formula & symmetry & functional & unit cell volume [Å³] & number of atoms in the cell & volume per atom [Å³] \\
\hline
MgVBe2 & P3m1 & DFT (r2SCAN) & 209.1 & 16 & 13.07 \\